Computed values

| crystal | space group | case | method | remark | result |
|---|---|---|---|---|---|
| ZrSi in contact with CdSe(000-1) | - | - | r2SCAN with HSE06 band edges | this method failed a lab check: a barrier's change between two contacts on one III–V crystal; this method failed a lab check: a barrier's change between two nitrides or other such compounds on Si or Ge | Ec − EF at the interface 0.104 eV; EF − Ev at the interface 1.31 eV |
| orthorhombic Fe3RhPtGa | Imm2, No. 44 | - | r²SCAN | - | maximum on-site magnetic moment 3.21 μB; net magnetization 1.43 T; Fermi-level spin polarization magnitude 6 %; energetic preference for ferromagnetism over the lowest-lying alternative ordering 47 meV per magnetic atom |
| tetragonal MgVGe | P4/nmm, No. 129 | at 2 GPa | HSEsol | - | volume 15.9 A^3/atom |
| monoclinic TlBrF | Pm, No. 6 | - | r2SCAN+rVV10 | - | m*e (∥ layers) 0.78 m0; density of states effective mass for electrons 1.4 m0; effective density of states in the conduction band at 300 K 4.1e+19 cm⁻³; E_CB2 − E_CB1 2.92 eV; effective hole mass 1.0 m0; mh* (∥ layers) 2.8 m0 |
| hexagonal Sc3Pd2Au3 | P-62m, No. 189 | - | r²SCAN | - | Vzz at the Sc nucleus 1.86 ×10²¹ V/m²; asymmetry parameter η of the Sc EFG tensor 0.00; magnitude of e²qQ/h at the Sc site 9.91 MHz; position of the highest-frequency peak in the scandium NQR spectrum 2.12 MHz; Vzz at the Pd nucleus 13.4 ×10²¹ V/m²; asymmetry parameter η of the Pd EFG tensor 0.00 |
| tetragonal SrCu3Ge | P4/nmm, No. 129 | - | r²SCAN | - | Vzz at the Sr nucleus 0.46 ×10²¹ V/m²; asymmetry parameter η of the Sr EFG tensor 0.00; magnitude of e²qQ/h at the Sr site 3.36 MHz; position of the highest-frequency peak in the strontium NQR spectrum 0.560 MHz; Vzz at the Ge nucleus 3.87 ×10²¹ V/m²; asymmetry parameter η of the Ge EFG tensor 0.00 |
| Nb6AlSb | Pm-3 | - | r²SCAN | - | ε′(633 nm) 2.1; imaginary part of the relative permittivity at 633 nm 28 |
| triclinic Cs2AcPu2O7 | P1, No. 1 | - | r²SCAN | - | density of states effective mass for electrons 11 m0; effective density of states in the conduction band at 300 K 8.7e+20 cm⁻³; gap to the next-higher conduction band in the same spin channel 0.17 eV; effective hole mass 16 m0; DOS effective mass m*_DOS (holes) 11 m0; VB effective density of states at 300 K 9.1e+20 cm⁻³ |
| tetragonal NiAu2Zn5 | I4/mmm, No. 139 | - | r²SCAN | - | ρ × λ (worst axis) 16.1 ×10⁻¹⁶ Ω m² |
| hexagonal Hf2CAs | P63/mmc, No. 194 | fixed Hf2CSb cell | HSE | - | K0 106 GPa |
| trigonal Ta6CN2 | P312, No. 149 | - | HSE | - | K0 305 GPa |
| cubic BaBi3 | Pm-3m, No. 221 | - | r2SCAN+rVV10 | has imaginary modes | largest imaginary phonon frequency -17 cm^-1; max. phonon frequency 112 cm^-1 |
| orthorhombic Nb11Mo | Cmmm, No. 65 | - | r²SCAN | - | second-order elastic constant C11 209 GPa; second-order elastic constant C12 188 GPa; second-order elastic constant C13 145 GPa; second-order elastic constant C22 211 GPa; second-order elastic constant C23 142 GPa; second-order elastic constant C33 258 GPa |
| ZrPd7 | Fm-3m | - | r²SCAN | - | mean atoms-in-molecules (AIM) charge on Zr 1.81 e; mean atoms-in-molecules (AIM) charge on Pd -0.26 e |
| TaNbC2 | Cm | on the lattice of TaNbN2 | r²SCAN | - | density of states N(E) averaged over approximately EF ± 0.2 eV 0.593 states/eV per atom |
| hexagonal MoTe2(0001) covered by FeSi(100) | - | - | r2SCAN+rVV10 with HSE06 band edges | - | barrier height for holes going from the film to the substrate 0.124 eV; barrier height for electrons going from the substrate to the film 0.371 eV |